Simulation summary

La12MgAl3 (P4/mmm) | r²SCAN | color coordinate L* 87 | color coordinate a* -1 | b* value 3 | metric chroma C*ab 3
FeNiRuAl (F-43m) | r²SCAN | color coordinate L* 79 | color coordinate a* 0.00 | b* value -2 | metric chroma C*ab 2
ZnRh₃Ti₄ (No. 123) | r²SCAN | color coordinate L* 76 | color coordinate a* -1 | b* value 2 | metric chroma C*ab 2
Ag2Au9Sn (P4/mmm) | r²SCAN | color coordinate L* 85 | color coordinate a* 2 | b* value 9 | metric chroma C*ab 10
GaAgNb₄C₂ (No. 187) | r²SCAN | color coordinate L* 74 | color coordinate a* 1 | b* value -1 | metric chroma C*ab 2
Bi₂Al₂Sc₅ (No. 64) | r²SCAN | color coordinate L* 69 | color coordinate a* 2 | b* value 1 | metric chroma C*ab 2
SnGa₃Pt₂Ca₂ (No. 8) | r²SCAN | color coordinate L* 76 | color coordinate a* 1 | b* value 1 | metric chroma C*ab 1
Cu₄Y₃Si₂ (No. 189) | r²SCAN | color coordinate L* 74 | color coordinate a* -1 | b* value -3 | metric chroma C*ab 4
β-polonium | r2SCAN+rVV10 | color coordinate L* 99 | color coordinate a* 0.00 | b* value 0.00 | metric chroma C*ab 0.00
Ga₅IrTi (No. 123) | r²SCAN | color coordinate L* 77 | color coordinate a* -2 | b* value 3 | metric chroma C*ab 4
BiAuPt (No. 216) | r²SCAN | color coordinate L* 78 | color coordinate a* -2 | b* value -6 | metric chroma C*ab 6
MgZn2-type Os₂Lu | r²SCAN | color coordinate L* 83 | color coordinate a* 1 | b* value 4 | metric chroma C*ab 4
La2CoCuN (P4/mmm) | r²SCAN | color coordinate L* 77 | color coordinate a* 0.00 | b* value 5 | metric chroma C*ab 5
CoMg₃Y₄ (No. 123) | r²SCAN | color coordinate L* 75 | color coordinate a* 2 | b* value -3 | metric chroma C*ab 3
Al₄PdLa (No. 63) | r²SCAN | color coordinate L* 82 | color coordinate a* 0.00 | b* value 1 | metric chroma C*ab 1
AuIr₄Ta₅ (No. 123) | r²SCAN | color coordinate L* 75 | color coordinate a* -4 | b* value -5 | metric chroma C*ab 6
BaAuIn2Si (I4mm) | r²SCAN | color coordinate L* 80 | color coordinate a* 0.00 | b* value 1 | metric chroma C*ab 1
ZnNi₃Sr₂As₄ (No. 115) | r²SCAN | color coordinate L* 61 | color coordinate a* 6 | b* value -6 | metric chroma C*ab 9
Sn₃Pt₂Sr₃ (No. 63) | r²SCAN | color coordinate L* 72 | color coordinate a* 3 | b* value -1 | metric chroma C*ab 3
InTi₂HfC (No. 123) | r²SCAN | color coordinate L* 76 | color coordinate a* -1 | b* value -6 | metric chroma C*ab 6
Mg5AgAu2 (Pbam) | r²SCAN | color coordinate L* 92 | color coordinate a* 3 | b* value 2 | metric chroma C*ab 4
Cu₂SmSi₂ (No. 139) | r²SCAN | color coordinate L* 75 | color coordinate a* 4 | b* value 1 | metric chroma C*ab 4
In₂IrMg₆ (No. 189) | r²SCAN | color coordinate L* 86 | color coordinate a* 2 | b* value 2 | metric chroma C*ab 3
Ga₃Rh₂Ca (No. 63) | r²SCAN | color coordinate L* 79 | color coordinate a* -2 | b* value 12 | metric chroma C*ab 12